Simulation summary

NaCa7W8O31F (P1) / r2SCANh / total magnetic moment per atom: 0.00 μB per atom
AsSeI (P21/c) / BEEF-vdW (remark: it relaxed far from the starting structure) / lattice parameter along the a axis: 9.733 Å / lattice constant b: 4.407 Å / lattice parameter c: 14.217 Å / β: 133.59 °